Calculated properties

PtHg4 in Im-3m by r2SCAN+SOC (remark: The undoped crystal's own electrons and holes change the coefficient by 10 μV/K or more up to 10²¹ per cm³ at 300 K, up to 10²¹ at 600 K and up to 10²¹ at 900 K, and the second set's often at heavier doping and lower temperature too. Those values hang on the overlap, and on giving electrons and holes the same relaxation time. HSE06 gives these bands no gap) → undoped Seebeck coefficient (300 K) 18 μV/K, undoped Seebeck coefficient (600 K) 32 μV/K, undoped Seebeck coefficient (900 K) 39 μV/K
Ti4Ir5In in P4/mmm by DFT-r2SCAN → volume 15 Å³/atom
K3ErSi3O8(OH)2 in Pnma, Ba_K, site 4c at 0.13 0.25 0.08, in the growth that favours it most by r2SCAN with HSE06 band edges → formation energy with Fermi level at valence band top (charge +1) -2.88 eV, formation energy with Fermi level at valence band top (charge 0) 3.56 eV
Rb2UCl5F in Cm by r2SCAN+U shifted to the HSE06 gap → refractive index at 589 nm (nearly perpendicular to the bc plane) 1.64, refractive index at 589 nm (along b) 1.66, refractive index at 589 nm (at 5° from c) 1.66
Cu2FeGeSe4 in I-42m, at 300 K by DFT-r2SCAN → lattice thermal conductivity 6.8 W/(m K), isotopically pure lattice thermal conductivity 6.9 W/(m K), lattice thermal conductivity in 100 nm grains 3.0 W/(m K), lattice thermal diffusivity 3.8 mm²/s, isochoric heat capacity 1.81 MJ/(m³ K), heat capacity weighted anharmonic linewidth percent of frequency 1.9
CoTa2O6 in P42/mnm, V_O^0 by r2SCAN+U → change of the net moment by a vacancy 0.00 μB
SrInPaO5 in C2/c by DFT-HSE06 → theoretical band gap 4.3 eV
orthorhombic ZnSiN2 in Pna21 by DFT-r2SCAN → band gap's slope at 300 K (by thermal expansion) -0.11 meV/K, band gap's zero point shift (by thermal expansion) -67 meV, band gap's shift at 300 K (by thermal expansion) -83 meV